r2SCAN predicts that tetragonal cadmium sulfate (CdSO₄) (I4̄2m, #121) has a unit cell volume (Z = 2) of 142.9 Å³.
MACE-MPA-0 (machine-learned potential) gives Sr3CuFe2O6 (P4/mmm) a volume of the unit cell (Z = 1) of 170.7 Å³ and a volume per atom of 14.22 Å³.
r2SCAN predicts that tetragonal Ag1 In1 Si1 Te4 (I4̄, #82) has a conventional cell volume (14 atoms) of 454.9 Å³.
PET-OMat-S (machine-learned potential) gives rhombohedral As3 Ga6 In1 P4 (R3m, #160) a unit cell volume (hexagonal axes, 42 atoms) of 961.2 Å³.
MACE-MPA-0 (machine-learned potential) gives PtCuSn2 (P-3m1) a unit cell volume (4 atoms) of 81.14 Å³.
LDA gives tetragonal Cr1 N3 Ti2 (I4/mmm, #139) a unit cell volume of 105.8 Å³ and a number of formula units Z of 2.
r2SCAN gives orthorhombic Al1 Sc5 (Cmmm, #65) a cell volume V of 276.0 Å³ and a number of atoms in the cell of 12.
PBEsol gives orthorhombic Ag5 Pd3 (Amm2, #38) a unit cell volume of 252.7 Å³, a number of atoms in the cell of 16 and a volume per atom of 15.80 Å³.
HSE06 gives La3FeSb (P4mm) a unit cell volume of 144.4 Å³, a number of formula units Z of 1 and a volume per atom of 28.88 Å³.
PBE predicts that WNbVSi6 (P2) has a conventional cell volume of 123.6 Å³, a number of atoms in the cell of 9 and a volume per atom of 13.74 Å³.
r2SCAN gives orthorhombic Al1 Pt9 Y2 (Cmmm, #65) a cell volume V of 427.9 Å³, a number of atoms in the cell of 24 and a volume per atom of 17.83 Å³.
PBEsol gives monoclinic Ag1 B2 Ba2 S6 (C2/m, #12) a unit cell volume of 489.8 Å³, a number of formula units Z of 2 and a volume per atom of 22.26 Å³.
PET-OMat-S (machine-learned potential) gives triclinic Ag3 Au4 Cd1 In1 (P1, #1) a unit-cell volume (9 atoms) of 167.4 Å³.
PBEsol+D3 predicts that rhombohedral Ca1 F4 Sr1 (R3̄m, #166) has a unit cell volume (hexagonal axes) of 261.0 Å³, a number of formula units Z of 3 and a volume per atom of 14.50 Å³.
r2SCAN gives triclinic Cd3 Fe4 Ga4 Mn1 S16 (P1, #1) a cell volume (Z = 1) of 628.0 Å³.
PET-OMat-S (machine-learned potential) predicts that orthorhombic Ni5 Pt3 Rh6 (Amm2, #38) has a unit cell volume (Z = 2) of 373.9 Å³.